Computed values

With revTPSS, we obtain for cubic perovskite calcium tin oxide a unit-cell volume of 66.78 Å³ and a number of atoms in the cell of 5. With PET-OMat-S (machine-learned potential), we obtain for HfW2N (space group Cmmm) a unit-cell volume (Z = 2) of 117.9 Å³ and a volume per atom of 14.74 Å³. With r2SCAN, we obtain for LaPd<sub>2</sub>Al<sub>3</sub> (space group #191) a unit-cell volume of 111.5 Å³ and a number of formula units Z of 1. With PBEsol, we obtain for Hf<sub>2</sub>SnN (space group #160) a unit-cell volume (hexagonal axes) of 195.6 Å³ and a number of formula units Z of 3. With r2SCAN, we obtain for MgHf2Cu2 (space group P4/mbm) a unit-cell volume (10 atoms) of 175.3 Å³. With PBEsol, we obtain for Sn2Pb5Si (space group R3m) a unit-cell volume (hexagonal axes, Z = 3) of 880.8 Å³. With optB86b-vdW, we obtain for SrCaMg<sub>3</sub>Ga (space group #160) a unit-cell volume (hexagonal axes, Z = 3) of 480.4 Å³. With r2SCAN, we obtain for Pt2NiIn (space group Cmcm) a unit-cell volume (16 atoms) of 245.0 Å³ and a volume per atom of 15.31 Å³. Calculations on CrP<sub>2</sub>O<sub>6</sub> (space group #15) with r2SCAN+U yield a unit-cell volume of 920.9 Å³, a number of formula units Z of 8 and a volume per atom of 12.79 Å³. With PET-OMat-S+D3(BJ) (machine-learned potential), we obtain for Cd<sub>4</sub>Se<sub>3</sub>S (space group #215) a unit-cell volume (8 atoms) of 222.3 Å³. Calculations on Sc2InC (space group R3m) with HSE06 yield a unit-cell volume (hexagonal axes, Z = 3) of 221.9 Å³. Calculations on BaAl2ZrO6 (space group P21/c) with rigid-ion Morse (force field) yield a unit-cell volume of 265.5 Å³ and a number of atoms in the cell of 20.